Simulation summary

Crystal & Symmetry & Functional & Result \\
\hline
Rb3Mn2Br8 & R-3m, no. 166 & r2SCAN+U+rVV10 & plasma frequency 1.07 eV; rms Fermi velocity 1.49 ×10⁵ m/s; resistivity times mean free path 74.4 ×10⁻¹⁶ Ω m²; lowest plasma frequency 0.13 eV; highest plasma frequency 1.30 eV; resistivity times mean free path along best axis 50.0 ×10⁻¹⁶ Ω m² \\
HfCoIrZn & F-43m & DFT (r2SCAN) & plasma frequency 2.96 eV; rms Fermi velocity 3.76 ×10⁵ m/s; resistivity times mean free path 22.5 ×10⁻¹⁶ Ω m² \\
Mg4InBi & P4/mmm & DFT (r2SCAN) & plasma frequency 1.09 eV; rms Fermi velocity 4.01 ×10⁵ m/s; resistivity times mean free path 177 ×10⁻¹⁶ Ω m²; lowest plasma frequency 0.94 eV; highest plasma frequency 1.16 eV; resistivity times mean free path along best axis 168 ×10⁻¹⁶ Ω m² \\
MgBe13 & Fm-3c, no. 226 & DFT (r2SCAN) & plasma frequency 3.51 eV; rms Fermi velocity 6.16 ×10⁵ m/s; resistivity times mean free path 26.1 ×10⁻¹⁶ Ω m² \\
LaScNi2 & Amm2, no. 38 & DFT (r2SCAN) & plasma frequency 3.69 eV; rms Fermi velocity 3.84 ×10⁵ m/s; resistivity times mean free path 14.7 ×10⁻¹⁶ Ω m²; lowest plasma frequency 2.71 eV; highest plasma frequency 4.21 eV; resistivity times mean free path along best axis 11.6 ×10⁻¹⁶ Ω m² \\
Mg2Cu3Au4 & C2/m, no. 12 & DFT (r2SCAN) & plasma frequency 7.07 eV; rms Fermi velocity 10.9 ×10⁵ m/s; resistivity times mean free path 11.1 ×10⁻¹⁶ Ω m²; lowest plasma frequency 6.66 eV; highest plasma frequency 7.49 eV; resistivity times mean free path along best axis 9.94 ×10⁻¹⁶ Ω m² \\
LaMoRuP2 & I-4m2 & DFT (r2SCAN) & plasma frequency 3.57 eV; rms Fermi velocity 3.69 ×10⁵ m/s; resistivity times mean free path 15.4 ×10⁻¹⁶ Ω m²; lowest plasma frequency 3.08 eV; highest plasma frequency 4.39 eV; resistivity times mean free path along best axis 11.3 ×10⁻¹⁶ Ω m² \\
ZnIn2 & Fm-3m, no. 225 & DFT (r2SCAN) & plasma frequency 8.79 eV; rms Fermi velocity 14.1 ×10⁵ m/s; resistivity times mean free path 9.26 ×10⁻¹⁶ Ω m² \\
LaPdPtGe2 & P4/nmm & DFT (r2SCAN) & plasma frequency 4.40 eV; rms Fermi velocity 5.48 ×10⁵ m/s; resistivity times mean free path 14.5 ×10⁻¹⁶ Ω m²; lowest plasma frequency 2.15 eV; highest plasma frequency 5.17 eV; resistivity times mean free path along best axis 10.7 ×10⁻¹⁶ Ω m² \\
Y4In2O & I4/mmm, no. 139 & DFT (r2SCAN) & plasma frequency 1.43 eV; rms Fermi velocity 3.61 ×10⁵ m/s; resistivity times mean free path 91.5 ×10⁻¹⁶ Ω m²; lowest plasma frequency 1.39 eV; highest plasma frequency 1.52 eV; resistivity times mean free path along best axis 87.8 ×10⁻¹⁶ Ω m² \\
YMg2Au4Ga & R-3m & DFT (r2SCAN) & plasma frequency 5.45 eV; rms Fermi velocity 7.88 ×10⁵ m/s; resistivity times mean free path 13.6 ×10⁻¹⁶ Ω m²; lowest plasma frequency 5.35 eV; highest plasma frequency 5.49 eV; resistivity times mean free path along best axis 13.5 ×10⁻¹⁶ Ω m² \\
Ag5Zn7 & C2/m & DFT (r2SCAN) & plasma frequency 7.66 eV; rms Fermi velocity 11.6 ×10⁵ m/s; resistivity times mean free path 10.2 ×10⁻¹⁶ Ω m²; lowest plasma frequency 7.49 eV; highest plasma frequency 7.85 eV; resistivity times mean free path along best axis 9.24 ×10⁻¹⁶ Ω m² \\
YRh2Sn & P4/mmm & DFT (r2SCAN) & plasma frequency 3.96 eV; rms Fermi velocity 4.56 ×10⁵ m/s; resistivity times mean free path 16.4 ×10⁻¹⁶ Ω m²; lowest plasma frequency 2.90 eV; highest plasma frequency 5.50 eV; resistivity times mean free path along best axis 9.07 ×10⁻¹⁶ Ω m² \\
SrPd2Sb2 & P2_1/m, no. 11 & DFT (r2SCAN) & plasma frequency 3.85 eV; rms Fermi velocity 5.57 ×10⁵ m/s; resistivity times mean free path 20.1 ×10⁻¹⁶ Ω m²; lowest plasma frequency 2.39 eV; highest plasma frequency 4.41 eV; resistivity times mean free path along best axis 15.7 ×10⁻¹⁶ Ω m² \\
Sc3Hf5N8 & R-3m & DFT (r2SCAN) & plasma frequency 6.73 eV; rms Fermi velocity 9.08 ×10⁵ m/s; resistivity times mean free path 10.3 ×10⁻¹⁶ Ω m²; lowest plasma frequency 6.62 eV; highest plasma frequency 6.79 eV; resistivity times mean free path along best axis 10.1 ×10⁻¹⁶ Ω m² \\
Ca3Pd7Cu2 & R-3m, no. 166 & DFT (r2SCAN) & plasma frequency 3.45 eV; rms Fermi velocity 4.81 ×10⁵ m/s; resistivity times mean free path 21.0 ×10⁻¹⁶ Ω m²; lowest plasma frequency 2.78 eV; highest plasma frequency 3.74 eV; resistivity times mean free path along best axis 18.0 ×10⁻¹⁶ Ω m² \\
YMg2GaGe2 & Pmc2_1, no. 26 & DFT (r2SCAN) & plasma frequency 3.42 eV; rms Fermi velocity 4.88 ×10⁵ m/s; resistivity times mean free path 21.6 ×10⁻¹⁶ Ω m²; lowest plasma frequency 2.92 eV; highest plasma frequency 3.81 eV; resistivity times mean free path along best axis 16.9 ×10⁻¹⁶ Ω m² \\
Zr2FeGa3 & P63/mmc & DFT (r2SCAN) & plasma frequency 2.18 eV; rms Fermi velocity 2.40 ×10⁵ m/s; resistivity times mean free path 27.0 ×10⁻¹⁶ Ω m²; lowest plasma frequency 1.80 eV; highest plasma frequency 2.80 eV; resistivity times mean free path along best axis 15.9 ×10⁻¹⁶ Ω m² \\
Sc12Co6Ga & Im-3, no. 204 & DFT (r2SCAN) & plasma frequency 1.34 eV; rms Fermi velocity 1.46 ×10⁵ m/s; resistivity times mean free path 43.9 ×10⁻¹⁶ Ω m²; spin polarisation of current -59 % \\
ZrNb4Mo5 & P4/mmm, no. 123 & DFT (r2SCAN) & plasma frequency 7.05 eV; rms Fermi velocity 6.50 ×10⁵ m/s; resistivity times mean free path 7.05 ×10⁻¹⁶ Ω m²; lowest plasma frequency 6.08 eV; highest plasma frequency 7.50 eV; resistivity times mean free path along best axis 6.25 ×10⁻¹⁶ Ω m² \\
Ni3Cr2V(PO4)6 & R3 & r2SCAN+U & plasma frequency 0.38 eV; rms Fermi velocity 0.52 ×10⁵ m/s; resistivity times mean free path 182 ×10⁻¹⁶ Ω m²; lowest plasma frequency 0.36 eV; highest plasma frequency 0.43 eV; resistivity times mean free path along best axis 148 ×10⁻¹⁶ Ω m² \\
ZnZr4N2S & P-6m2 & DFT (r2SCAN) & plasma frequency 2.90 eV; rms Fermi velocity 4.09 ×10⁵ m/s; resistivity times mean free path 25.9 ×10⁻¹⁶ Ω m²; lowest plasma frequency 2.63 eV; highest plasma frequency 3.03 eV; resistivity times mean free path along best axis 23.7 ×10⁻¹⁶ Ω m² \\
La2VRh3As4 & P-4m2, no. 115 & DFT (r2SCAN) & plasma frequency 3.11 eV; rms Fermi velocity 4.26 ×10⁵ m/s; resistivity times mean free path 23.8 ×10⁻¹⁶ Ω m²; lowest plasma frequency 1.48 eV; highest plasma frequency 3.66 eV; resistivity times mean free path along best axis 17.7 ×10⁻¹⁶ Ω m² \\
BaCu2Au3 & P6/mmm, no. 191 & DFT (r2SCAN) & plasma frequency 4.99 eV; rms Fermi velocity 6.75 ×10⁵ m/s; resistivity times mean free path 15.5 ×10⁻¹⁶ Ω m²; lowest plasma frequency 4.41 eV; highest plasma frequency 5.99 eV; resistivity times mean free path along best axis 10.1 ×10⁻¹⁶ Ω m² \\
ScZn12 & I4/mmm, no. 139 & DFT (r2SCAN) & plasma frequency 5.76 eV; rms Fermi velocity 10.1 ×10⁵ m/s; resistivity times mean free path 15.7 ×10⁻¹⁶ Ω m²; lowest plasma frequency 5.07 eV; highest plasma frequency 6.95 eV; resistivity times mean free path along best axis 11.0 ×10⁻¹⁶ Ω m² \\
Y6Ni2Rh & Immm & DFT (r2SCAN) & plasma frequency 1.67 eV; rms Fermi velocity 1.77 ×10⁵ m/s; resistivity times mean free path 34.8 ×10⁻¹⁶ Ω m²; lowest plasma frequency 1.43 eV; highest plasma frequency 1.81 eV; resistivity times mean free path along best axis 28.8 ×10⁻¹⁶ Ω m² \\
LaPd3P & Aea2, no. 41 & DFT (r2SCAN) & plasma frequency 2.07 eV; rms Fermi velocity 4.25 ×10⁵ m/s; resistivity times mean free path 55.0 ×10⁻¹⁶ Ω m²; lowest plasma frequency 2.01 eV; highest plasma frequency 2.20 eV; resistivity times mean free path along best axis 51.5 ×10⁻¹⁶ Ω m² \\
Ca5Ag12Zn2 & C2/m, no. 12 & DFT (r2SCAN) & plasma frequency 3.98 eV; rms Fermi velocity 5.83 ×10⁵ m/s; resistivity times mean free path 19.4 ×10⁻¹⁶ Ω m²; lowest plasma frequency 3.25 eV; highest plasma frequency 4.53 eV; resistivity times mean free path along best axis 15.3 ×10⁻¹⁶ Ω m² \\
MgIn12Sn6 & R-3, no. 148 & DFT (r2SCAN) & plasma frequency 4.70 eV; rms Fermi velocity 7.02 ×10⁵ m/s; resistivity times mean free path 17.1 ×10⁻¹⁶ Ω m²; lowest plasma frequency 4.58 eV; highest plasma frequency 4.92 eV; resistivity times mean free path along best axis 16.4 ×10⁻¹⁶ Ω m² \\
Sc3As & I-4 & DFT (r2SCAN) & plasma frequency 1.30 eV; rms Fermi velocity 1.33 ×10⁵ m/s; lowest plasma frequency 0.92 eV; highest plasma frequency 1.85 eV \\
Ni5CuAl6 & Cmmm, no. 65 & DFT (r2SCAN) & plasma frequency 6.22 eV; rms Fermi velocity 7.24 ×10⁵ m/s; resistivity times mean free path 9.56 ×10⁻¹⁶ Ω m²; lowest plasma frequency 5.91 eV; highest plasma frequency 6.39 eV; resistivity times mean free path along best axis 9.19 ×10⁻¹⁶ Ω m² \\
ordered Ba0.2Ca0.8 & Immm, no. 71 & DFT (r2SCAN) & plasma frequency 1.78 eV; rms Fermi velocity 2.86 ×10⁵ m/s; resistivity times mean free path 49.7 ×10⁻¹⁶ Ω m²; lowest plasma frequency 1.53 eV; highest plasma frequency 1.98 eV; resistivity times mean free path along best axis 40.4 ×10⁻¹⁶ Ω m² \\